compound; symmetry; theory; unit cell volume [Å³]; number of atoms in the cell; volume per atom [Å³]
ScHf2IrGeAs; Pmmn, No. 59; r2SCAN meta-GGA; 229.9; 12; 19.16